Calculated properties

1. Mg2Pd6BAs (space group P-1): r²SCAN energy above the hull (EAH) 96 meV per atom, cohesion energy 4.18 eV atom⁻¹, DOS(EF) 0.34 per eV per atom, Sommerfeld parameter γ from the bare DOS at EF 8.1 mJ/(mol K²), volumetric mass density 8.22 g/cc
2. HfCrGa5 (space group P4/mmm): r²SCAN energy above the hull (EAH) 57 meV per atom, cohesion energy 3.66 eV atom⁻¹, DOS(EF) 0.31 per eV per atom, Sommerfeld parameter γ from the bare DOS at EF 5.11 mJ/(mol K²), volumetric mass density 8.22 g/cc, formation energy with SOC -0.227 eV atom⁻¹
3. Ba3Pt2Zn2 (space group Immm): r²SCAN energy above the hull (EAH) 38 meV per atom, cohesion energy 3.55 eV atom⁻¹, DOS(EF) 0.60 per eV per atom, Sommerfeld parameter γ from the bare DOS at EF 9.87 mJ/(mol K²), volumetric mass density 7.62 g/cc, formation energy with SOC -0.602 eV atom⁻¹
4. AuSe2 (space group P2_1/m): r²SCAN energy above the hull (EAH) 30 meV per atom, cohesion energy 2.88 eV atom⁻¹, DOS(EF) 0.04 per eV per atom, Sommerfeld parameter γ from the bare DOS at EF 0.30 mJ/(mol K²), volumetric mass density 8.18 g/cc, formation energy with SOC -0.057 eV atom⁻¹
5. LaPdPtGe2 (space group P4/nmm): r²SCAN energy above the hull (EAH) 0.0 meV per atom, cohesion energy 5.29 eV atom⁻¹, DOS(EF) 0.50 per eV per atom, Sommerfeld parameter γ from the bare DOS at EF 5.90 mJ/(mol K²), volumetric mass density 9.99 g/cc, formation energy with SOC -0.986 eV atom⁻¹
6. YRu2As2 (space group I4/mmm): r²SCAN energy above the hull (EAH) 75 meV per atom, cohesion energy 5.28 eV atom⁻¹, DOS(EF) 0.41 per eV per atom, Sommerfeld parameter γ from the bare DOS at EF 4.80 mJ/(mol K²), volumetric mass density 8.39 g/cc
7. Na3Ba7Pt2 (space group Cmmm): r²SCAN energy above the hull (EAH) 9 meV per atom, cohesion energy 2.79 eV atom⁻¹, DOS(EF) 0.69 per eV per atom, Sommerfeld parameter γ from the bare DOS at EF 19.6 mJ/(mol K²), volumetric mass density 3.87 g/cc, formation energy with SOC -0.359 eV atom⁻¹
8. LaMgGe2 (space group Pnma): r²SCAN energy above the hull (EAH) 53 meV per atom, cohesion energy 3.99 eV atom⁻¹, DOS(EF) 0.34 per eV per atom, Sommerfeld parameter γ from the bare DOS at EF 3.16 mJ/(mol K²), volumetric mass density 5.59 g/cc
9. MnCo3 (space group I4/mmm): r²SCAN energy above the hull (EAH) 7 meV per atom, cohesion energy 4.46 eV atom⁻¹, DOS(EF) 0.75 per eV per atom, Sommerfeld parameter γ from the bare DOS at EF 7.04 mJ/(mol K²), volumetric mass density 8.36 g/cc
10. Ag3FePd3O8 (space group C2/m): r²SCAN+U energy above the hull (EAH) 90 meV per atom, DOS(EF) 0.24 per eV per atom, Sommerfeld parameter γ from the bare DOS at EF 8.4 mJ/(mol K²), volumetric mass density 6.64 g/cc
11. Li2La3Pb4 (space group C2/m): r²SCAN energy above the hull (EAH) 17 meV per atom, cohesion energy 3.61 eV atom⁻¹, DOS(EF) 0.43 per eV per atom, Sommerfeld parameter γ from the bare DOS at EF 9.18 mJ/(mol K²), volumetric mass density 8.15 g/cc, formation energy with SOC -0.730 eV atom⁻¹
12. Pr4Mg5Ge6 (space group Cmc2_1): r²SCAN energy above the hull (EAH) 0.0 meV per atom, DOS(EF) 0.09 per eV per atom, Sommerfeld parameter γ from the bare DOS at EF 3.1 mJ/(mol K²), volumetric mass density 5.18 g/cc
13. Ta4Nb2Au3C3 (space group C2/c): r²SCAN energy above the hull (EAH) 25 meV per atom, cohesion energy 6.97 eV atom⁻¹, DOS(EF) 0.49 per eV per atom, Sommerfeld parameter γ from the bare DOS at EF 13.9 mJ/(mol K²), volumetric mass density 14.35 g/cc, formation energy with SOC -0.500 eV atom⁻¹
14. YRh4ZnGa2 (space group P4/mmm): r²SCAN energy above the hull (EAH) 30 meV per atom, cohesion energy 4.88 eV atom⁻¹, DOS(EF) 0.19 per eV per atom, Sommerfeld parameter γ from the bare DOS at EF 3.68 mJ/(mol K²), volumetric mass density 9.85 g/cc
15. FeTiIrO6 (space group P-31c): r²SCAN+U energy above the hull (EAH) 97 meV per atom, DOS(EF) 0.31 per eV per atom, Sommerfeld parameter γ from the bare DOS at EF 6.48 mJ/(mol K²), volumetric mass density 6.92 g/cc, formation energy with SOC -1.852 eV atom⁻¹
16. Y3Ag4Si4 (space group Immm): r²SCAN energy above the hull (EAH) 4 meV per atom, cohesion energy 4.40 eV atom⁻¹, DOS(EF) 0.21 per eV per atom, Sommerfeld parameter γ from the bare DOS at EF 5.4 mJ/(mol K²), volumetric mass density 6.36 g/cc
17. ZrPd6Au5 (space group Cmmm): r²SCAN energy above the hull (EAH) 0.0 meV per atom, cohesion energy 4.33 eV atom⁻¹, DOS(EF) 0.34 per eV per atom, Sommerfeld parameter γ from the bare DOS at EF 9.7 mJ/(mol K²), volumetric mass density 14.51 g/cc, formation energy with SOC -0.387 eV atom⁻¹
18. AgGa6Al3 (space group Cmc21): r²SCAN energy above the hull (EAH) 120 meV per atom, cohesion energy 2.96 eV atom⁻¹, DOS(EF) 0.28 per eV per atom, Sommerfeld parameter γ from the bare DOS at EF 6.6 mJ/(mol K²), volumetric mass density 5.36 g/cc
19. Sc4Ru2PtSn (space group R-3m): r²SCAN energy above the hull (EAH) 76 meV per atom, cohesion energy 5.49 eV atom⁻¹, DOS(EF) 0.38 per eV per atom, Sommerfeld parameter γ from the bare DOS at EF 7.28 mJ/(mol K²), volumetric mass density 8.06 g/cc, formation energy with SOC -0.782 eV atom⁻¹
20. Y3FeSi3 (space group C2/m): r²SCAN energy above the hull (EAH) 18 meV per atom, cohesion energy 5.19 eV atom⁻¹, DOS(EF) 0.49 per eV per atom, Sommerfeld parameter γ from the bare DOS at EF 8.12 mJ/(mol K²), volumetric mass density 4.80 g/cc
21. Y2MnCoSi2 (space group P-4m2): r²SCAN energy above the hull (EAH) 35 meV per atom, cohesion energy 4.91 eV atom⁻¹, DOS(EF) 0.53 per eV per atom, Sommerfeld parameter γ from the bare DOS at EF 7.44 mJ/(mol K²), volumetric mass density 5.24 g/cc
22. HfPd2Zn3 (space group P4mm): r²SCAN energy above the hull (EAH) 86 meV per atom, cohesion energy 3.59 eV atom⁻¹, DOS(EF) 0.44 per eV per atom, Sommerfeld parameter γ from the bare DOS at EF 6.18 mJ/(mol K²), volumetric mass density 10.6 g/cc, formation energy with SOC -0.431 eV atom⁻¹
23. TaCo4Al3 (space group I4/mmm): r²SCAN energy above the hull (EAH) 26 meV per atom, cohesion energy 5.20 eV atom⁻¹, DOS(EF) 0.25 per eV per atom, Sommerfeld parameter γ from the bare DOS at EF 4.64 mJ/(mol K²), volumetric mass density 8.47 g/cc, formation energy with SOC -0.495 eV atom⁻¹
24. LaMgAl (space group P6_3/mmc): r²SCAN energy above the hull (EAH) 66 meV per atom, cohesion energy 3.36 eV atom⁻¹, DOS(EF) 0.27 per eV per atom, Sommerfeld parameter γ from the bare DOS at EF 1.89 mJ/(mol K²), volumetric mass density 4.00 g/cc
25. MgNiSb (space group Pnma): r²SCAN energy above the hull (EAH) 108 meV per atom, cohesion energy 3.30 eV atom⁻¹, DOS(EF) 0.47 per eV per atom, Sommerfeld parameter γ from the bare DOS at EF 3.30 mJ/(mol K²), volumetric mass density 6.24 g/cc, formation energy with SOC -0.329 eV atom⁻¹
26. Pd3VTe8 (space group C2/m): r²SCAN+rVV10 energy above the hull (EAH) 51 meV per atom, cohesion energy 3.54 eV atom⁻¹, DOS(EF) 0.47 per eV per atom, Sommerfeld parameter γ from the bare DOS at EF 13.3 mJ/(mol K²), volumetric mass density 7.68 g/cc, formation energy with SOC -0.345 eV atom⁻¹
27. Y5P4Se (space group C2/m): r²SCAN energy above the hull (EAH) 0.0 meV per atom, cohesion energy 5.64 eV atom⁻¹, DOS(EF) 0.18 per eV per atom, Sommerfeld parameter γ from the bare DOS at EF 4.3 mJ/(mol K²), volumetric mass density 4.66 g/cc
28. SrPtAuIn2 (space group P4/nmm): r²SCAN energy above the hull (EAH) 21 meV per atom, cohesion energy 3.86 eV atom⁻¹, DOS(EF) 0.46 per eV per atom, Sommerfeld parameter γ from the bare DOS at EF 5.40 mJ/(mol K²), volumetric mass density 9.70 g/cc, formation energy with SOC -0.708 eV atom⁻¹
29. Zr3CBi (space group Cmmm): r²SCAN energy above the hull (EAH) 85 meV per atom, cohesion energy 6.02 eV atom⁻¹, DOS(EF) 0.63 per eV per atom, Sommerfeld parameter γ from the bare DOS at EF 7.35 mJ/(mol K²), volumetric mass density 8.18 g/cc, formation energy with SOC -0.612 eV atom⁻¹
30. KCeVS4 (space group P2_1/m): r²SCAN+rVV10 energy above the hull (EAH) 78 meV per atom, cohesion energy 4.85 eV atom⁻¹, DOS(EF) 0.32 per eV per atom, Sommerfeld parameter γ from the bare DOS at EF 5.18 mJ/(mol K²), volumetric mass density 3.37 g/cc
31. Ca3Ir4Si4 (space group Immm): r²SCAN energy above the hull (EAH) 75 meV per atom, cohesion energy 5.75 eV atom⁻¹, DOS(EF) 0.36 per eV per atom, Sommerfeld parameter γ from the bare DOS at EF 9.3 mJ/(mol K²), volumetric mass density 8.17 g/cc, formation energy with SOC -0.875 eV atom⁻¹
32. Sr2MnReO6 double perovskite: r²SCAN+U energy above the hull (EAH) 0.0 meV per atom, DOS(EF) 0.17 per eV per atom, Sommerfeld parameter γ from the bare DOS at EF 3.9 mJ/(mol K²), volumetric mass density 6.65 g/cc, formation energy with SOC -2.584 eV atom⁻¹